Compound & Symmetry & Method & Remark & Calculated absorption onset relative to the band gap [eV] & Direct absorption edge (α = 10 μm⁻¹) [eV] & Direct contribution to the absorption coefficient at 589 nm [per μm] & Photovoltaic efficiency limit of a 0.5 μm film from direct optical transitions [%] \\
\hline
FeMg2O6W & P1 & r²SCAN+U shifted to the HSE06 gap & - & 0.07 & 3.72 & 0.00 & 13.4 \\
CsMnH3 & P63/mmc & r²SCAN shifted to the HSE06 gap & - & 0.33 & 3.01 & 0.00 & 7.9 \\
O2PdRb3 & Pnnm & r²SCAN+rVV10 shifted to the HSE06 gap & - & 0.08 & 1.91 & 0.00 & 9.1 \\
BrSe2Tl5 & I4/mcm & r²SCAN+rVV10 shifted to the HSE06 gap & - & 0.57 & 1.85 & 17 & 9.9 \\
NbOCl2 & C2/m & r²SCAN+rVV10 shifted to the HSE06 gap & - & 0.36 & 3.41 & 0.91 & 9.0 \\
AtO2U & Cmcm & r²SCAN+rVV10 shifted to the HSE06 gap & - & 0.54 & 1.95 & 17 & 20.0 \\
NaTlWS4 & P21/m & r²SCAN+rVV10 shifted to the HSE06 gap & - & 0.29 & 3.00 & 0.00 & 5.4 \\
Pb3In2Br8 & C2/m & r²SCAN shifted to the HSE06 gap + SOC & - & 0.02 & 2.98 & 0.00 & 12.6 \\
ordered W0.75Mo0.25Te0.5Se1.5 & P3m1 & r²SCAN shifted to the HSE06 gap + SOC & - & 0.58 & 1.79 & 16 & 14.0 \\
DyErN4Sm2 & P2/m & r²SCAN shifted to the HSE06 gap & 4f levels left out & 0.24 & 1.10 & 22 & 20.9 \\
As2Ca2Mg2O & I4/mmm & r²SCAN shifted to the HSE06 gap & - & 0.11 & 2.78 & 5.7 & 24.3 \\
Bi2SeS2 & R-3m & r²SCAN+rVV10 shifted to the HSE06 gap & - & 0.49 & 2.23 & 7.2 & 22.1 \\